Simulation summary

Ca2Pd3Ga9 in C2/c by r2SCAN meta-GGA => energy above hull 0.0 meV/atom, cohesive energy 3.58 eV/atom, states at Fermi level 0.15 per eV per atom, unenhanced Sommerfeld coefficient 5.0 mJ/(mol K²), density 7.10 g/cm³
NiIrGe2 in Pmc21 by r2SCAN meta-GGA => energy above hull 27 meV/atom, cohesive energy 5.19 eV/atom, states at Fermi level 0.29 per eV per atom, unenhanced Sommerfeld coefficient 2.72 mJ/(mol K²), density 11.36 g/cm³, formation energy with spin-orbit coupling -0.299 eV/atom